{"compound": "TiNbMoAl", "space_group": "P4mm", "method": "DFT-PBEsol", "unit cell volume (4 atoms) [Å³]": 64.20}
{"compound": "GeWO5", "space_group": "No. 2", "method": "r2SCAN+rVV10", "volume of the conventional unit cell (70 atoms) [Å³]": 744.1, "volume per atom [Å³]": 10.63}
{"compound": "HgAu2O(CO3)", "space_group": "No. 1", "method": "r2SCAN+rVV10", "cell volume V [Å³]": 125.9, "number of atoms in the cell": 8}
{"compound": "Mg2Cd2HgSe5 (magnesium cadmium mercury selenide)", "space_group": "No. 44", "method": "DFT-PBEsol", "conventional cell volume [Å³]": 548.6, "number of formula units Z": 2}